DFT results

BaBiO₃ (barium bismuthate) in No. 2 / HSE06 / conventional cell volume (10 atoms) 164.2 Å³
Ba₂FeSnO₆ in No. 65 / PBE / conventional cell volume (Z = 4) 554.4 Å³
tellurium-I / SevenNet-l3i5+D3(BJ) (machine-learned potential) / conventional cell volume 96.38 Å³ / number of atoms in the cell 3
Zn₄GaAl in No. 164 / r²SCAN / conventional cell volume (6 atoms) 90.78 Å³
CaGa₂O₄ (calcium gallate) in No. 10 / r²SCAN / conventional cell volume 82.39 Å³ / number of formula units Z 1
rock salt zirconium carbide / PBE / conventional cell volume 104.7 Å³ / number of formula units Z 4
Ti₂O₃F₂ in No. 65 / r²SCAN+U+rVV10 / conventional cell volume 177.8 Å³ / number of atoms in the cell 14
NiPS3 in C2/m / PBE / conventional cell volume 433.0 Å³ / number of atoms in the cell 20 / volume per atom 21.65 Å³
TiTaCu₂ in No. 187 / PBE / conventional cell volume (4 atoms) 60.80 Å³
CuMnVO₄ in No. 63 / r²SCAN+U+rVV10 / conventional cell volume 321.7 Å³ / number of atoms in the cell 28
K2CuP in Cmcm / r²SCAN / conventional cell volume 416.3 Å³ / number of formula units Z 4
C12H11N3O in P21 / r²SCAN+rVV10 / conventional cell volume 490.9 Å³ / number of atoms in the cell 54 / volume per atom 9.090 Å³
columbite-type manganese metavanadate / r²SCAN / conventional cell volume 362.5 Å³ / number of formula units Z 4
wurtzite magnesium selenide / LDA / conventional cell volume 103.7 Å³ / number of atoms in the cell 4
Fe₂Ag₄GaSi in No. 166 / PBE / conventional cell volume (hexagonal axes) 381.5 Å³ / number of atoms in the cell 24
MgZn3Se2Te2 in P3m1 / PET-OMat-S (machine-learned potential) / conventional cell volume 441.3 Å³ / number of atoms in the cell 16
Mg2RuGa3 in P63/mmc / r²SCAN / conventional cell volume (Z = 2) 198.2 Å³
Mo3N2 in R-3c / PBEsol / conventional cell volume (hexagonal axes, Z = 6) 333.8 Å³ / volume per atom 11.13 Å³
TiCuAl₄ in No. 129 / PET-OMAD-S (machine-learned potential) / conventional cell volume (Z = 2) 212.7 Å³
Pt₅Pd in No. 65 / PBEsol / conventional cell volume (Z = 2) 179.2 Å³
Ag₅S₃ in No. 11 / r²SCAN+rVV10 / conventional cell volume 706.2 Å³ / number of formula units Z 4 / volume per atom 22.07 Å³
PbSnSTe in No. 12 / SG4 / conventional cell volume (Z = 4) 446.0 Å³ / volume per atom 27.87 Å³
Tl4CdHgSi2Te8 in P-42m / r²SCAN / conventional cell volume 523.5 Å³ / number of formula units Z 1
ScSb₃Se₄Te₂ in No. 8 / rVV10 / conventional cell volume (Z = 2) 595.2 Å³